First-principles data

Zr3Co2IrGa3 (P-62m, no. 189) | r2SCAN | energy above hull: 33 meV/atom | cohesive energy: 5.32 eV/atom | states at Fermi level: 0.61 per eV per atom | unenhanced Sommerfeld coefficient: 13.05 mJ/(mol K²) | density: 9.06 g/cm³ | formation energy with spin-orbit coupling: -0.631 eV/atom
Sc3FeRh2 (P4/mmm, no. 123) | PBEsol+DMFT | electronic heat capacity coefficient γ: 18.984 mJ/(mol K²)
V5Ge3 (P63/mcm), +1% uniaxial strain along [1-100] | PBEsol+DMFT | electronic heat capacity coefficient γ: 28.872 mJ/(mol K²)
Ag2BiTe3 (P21/m, no. 11) | r2SCAN+rVV10 | energy above hull: 122 meV/atom | cohesive energy: 2.76 eV/atom | states at Fermi level: 0.43 per eV per atom | unenhanced Sommerfeld coefficient: 6.06 mJ/(mol K²) | density: 7.59 g/cm³ | formation energy with spin-orbit coupling: -0.004 eV/atom
Ba2Hf7O16 (R-3) | r2SCAN | isochoric heat capacity (50 K): 85 J/(mol K) | isochoric heat capacity (100 K): 212 J/(mol K) | isochoric heat capacity (200 K): 395 J/(mol K) | isochoric heat capacity (298 K): 488 J/(mol K) | isochoric heat capacity (600 K): 582 J/(mol K) | isochoric heat capacity (1000 K): 608 J/(mol K)
V3Au2 (I4/mmm, no. 139) | r2SCAN | energy above hull: 16 meV/atom | cohesive energy: 4.29 eV/atom | states at Fermi level: 0.68 per eV per atom | unenhanced Sommerfeld coefficient: 8.00 mJ/(mol K²) | density: 11.96 g/cm³ | formation energy with spin-orbit coupling: -0.138 eV/atom
TlCa3Fe2O8 (Pmm2, no. 25) | r2SCAN+U | energy above hull: 42 meV/atom | states at Fermi level: 0.10 per eV per atom | unenhanced Sommerfeld coefficient: 3.2 mJ/(mol K²) | density: 5.45 g/cm³ | formation energy with spin-orbit coupling: -2.170 eV/atom
YPdRuO5 (P21/c, no. 14) | PET-OMat, harmonic, at constant volume, on a structure that the potential relaxed and DFT didn't | harmonic heat capacity at 298 K by a learned potential: 160.0 J/(mol K)
Mg26HgSe27 (Fm-3m, no. 225) | r2SCAN, harmonic, at constant volume | harmonic heat capacity at 298 K by r2SCAN: 1274 J/(mol K)
Ba4Pt2Au5 (P2/m, no. 10) | r2SCAN | energy above hull: 68 meV/atom | cohesive energy: 4.10 eV/atom | states at Fermi level: 0.25 per eV per atom | unenhanced Sommerfeld coefficient: 6.6 mJ/(mol K²) | density: 10.09 g/cm³ | formation energy with spin-orbit coupling: -0.744 eV/atom
Rh2Ni3 (Immm), -1.5% biaxial strain in the (100) plane | PBEsol+DMFT | electronic heat capacity coefficient γ: 34.190 mJ/(mol K²)
EuGe2-type CaSi2 | PBEsol | lowest optical phonon at the zone centre (negative if imaginary): 186.2 cm⁻¹ | mean linear thermal expansion coefficient at 300 K: 11.80 10⁻⁶/K | mean Grüneisen parameter at 300 K: 1.151 | heat capacity at constant pressure at 300 K: 67.56 J/(mol K) | entropy at 298.15 K: 80.64 J/(mol K)
La2FeCoSn2N2 (P-4m2, no. 115) | PBEsol+DMFT | electronic heat capacity coefficient γ: 30.312 mJ/(mol K²)
YPtAgAu (F-43m, no. 216) | r2SCAN | energy above hull: 114 meV/atom | cohesive energy: 4.71 eV/atom | states at Fermi level: 0.32 per eV per atom | unenhanced Sommerfeld coefficient: 3.04 mJ/(mol K²) | density: 12.57 g/cm³ | formation energy with spin-orbit coupling: -0.657 eV/atom
non-crystalline Hf0.52Si0.48O0.8N0.8 | r2SCAN+rVV10 (remark: a learned potential made the glass) | vibrational entropy at 300 K: 1.97 k_B per atom | zero-point energy: 87.4 meV/atom
Th2Fe2In (Cmmm, no. 65), double counting: fixed, bands: r2scan, kelvin: 600 | r2SCAN+DMFT at 600 K with a fixed double counting | magnetic ions' share of the states at the poorer edge of the gap by DMFT, taken as 0 if there is no gap or a wide band sets it: 0.00 % | electronic heat capacity coefficient by DMFT: 33.5 mJ/(mol K²)